| crystal | space group | theory | result |
|---|---|---|---|
| 2H-ZnS | - | LDA | cell volume (4 atoms) 73.83 Å³ |
| Y$_3$Al | Pm$\bar{3}$m | PBEsol | cell volume (Z = 1) 104.7 Å³ |
| V$_3$Mo$_3$Al | P$\bar{1}$ | r²SCAN | cell volume (14 atoms) 202.3 Å³ |
| In$_2$BrI | Amm2 | LDA | cell volume (8 atoms) 251.8 Å³ |
| δ-TaN | Fm$\bar{3}$m | PBE | cell volume (8 atoms) 86.25 Å³ |
| hexagonal PdTe | - | AM05 | cell volume (4 atoms) 83.82 Å³ |
| YInO$_3$ | R3c | HSE06 | cell volume (hexagonal axes, Z = 6) 406.0 Å³ |
| Ga2B2P3Sb | R3m | PBEsol | cell volume (hexagonal axes, 24 atoms) 416.0 Å³ |
| Ti$_3$Nb$_4$MoC$_8$ | P$\bar{4}$m2 | r²SCAN | cell volume 171.5 Å³; number of atoms in the cell 16; volume per atom 10.72 Å³ |
| CsKTl$_2$Pb$_2$ | P4mm | PBEsol | cell volume 229.8 Å³; number of atoms in the cell 6; volume per atom 38.30 Å³ |
| MgZn$_3$STe$_3$ | Amm2 | HSE06 | cell volume 442.7 Å³; number of formula units Z 2 |
| Ge$_2$Si$_3$ | C2/m | PET-OMAD-S (machine-learned potential) | cell volume 419.8 Å³; number of formula units Z 4; volume per atom 20.99 Å³ |
| Co2FeSi | Fm-3m | r²SCAN | cell volume (16 atoms) 175.7 Å³; volume per atom 10.98 Å³ |
| MgTi$_4$SnC$_2$ | P$\bar{6}$m2 | r²SCAN | cell volume (Z = 1) 121.6 Å³; volume per atom 15.20 Å³ |
| Mg4PBr5 | P-62m | r²SCAN | cell volume 281.5 Å³; number of formula units Z 1 |
| InSb | Immm | PBEsol | cell volume (4 atoms) 106.7 Å³ |
| HfZr$_6$In | Amm2 | r²SCAN | cell volume (Z = 6) 1098 Å³ |
| Ba$_3$PbTa$_2$O$_9$ | P$\bar{3}$m1 | r²SCAN | cell volume (Z = 1) 237.8 Å³ |
| rock-salt GeS | - | PBEsol | cell volume (Z = 4) 152.0 Å³; volume per atom 19.00 Å³ |
| PdSeO3 | C2/m | r2SCAN+rVV10 | cell volume (20 atoms) 290.6 Å³ |
| AgAs₂Cs₄Cu | C2/m, #12 | PBEsol | cell volume (Z = 2) 547.6 Å³ |
| Zn4S3Se | R3m | r²SCAN | cell volume (hexagonal axes) 488.0 Å³; number of formula units Z 3 |
| MgZrN$_2$ | R$\bar{3}$m | PBEsol | cell volume (hexagonal axes) 135.9 Å³; number of atoms in the cell 12 |
| BaCa$_2$Pb$_3$S$_6$ | C2/m | WC | cell volume (24 atoms) 625.2 Å³; volume per atom 26.05 Å³ |